compound  space group  method  result
Co₄Ni₄Pt₅  I4/m  r2SCAN + spin-orbit coupling  net spin magnetization 0.93 T
C₆N₄S₂Cl₂  P2₁/c  r2SCAN+rVV10  n(C 2p) per atom summed over filled states 2.4; centroid of the occupied C 2p PDOS (E_VBM = 0) -5.90 eV; n(N 2p) per atom summed over filled states 3.5; centroid of the occupied N 2p PDOS (E_VBM = 0) -4.14 eV; n(S 3p) per atom summed over filled states 3.0; centroid of the occupied S 3p PDOS (E_VBM = 0) -4.79 eV